Simulation summary

r2SCANh run on wolframite-type ScNbO4 (P2/c) finished: net moment = 0.00 μB/atom
PBEsol against the same mixture run on LiTi3O5 (Cm), compare: mixture finished: energy in PBEsol above the mixture of its competing phases = 14 meV per atom
r2SCAN+rVV10 run on LiBa2Sb (Fm-3m) finished: net moment = 0.00 μB/atom
hybrid DFT (HSE06) run on KSrBi (Pnma) finished: computed least direct gap = 1.27 eV
r2SCAN+U run on paratellurite (TeO2), no spin finished: density = 5.86 g/cm³; vs measured: TeO2 (P41212): density = 5.9 g/cm³
DFT (r2SCAN) run on ReOs (Pnma) finished: reflectance at 58.4 nm by TDDFT = 45.6 %, reflectance at 30.4 nm by TDDFT = 0.82 %, depth of absorption at 58.4 nm by TDDFT = 3.7 nm, depth of absorption at 30.4 nm by TDDFT = 27.3 nm
hybrid DFT (HSE06) run on SrBe3O4 (P-62c) finished: computed band gap = 5.72 eV
PET-OMAD-S (machine-learned potential) run on TaWC (P3m1) finished: elastic constant C44 = 103.2 GPa, Poisson's ratio (Hill average) = 0.308, longitudinal speed of sound in a polycrystal = 5.208 km/s, transverse speed of sound in a polycrystal = 2.744 km/s, elastic Debye temperature = 389.4 K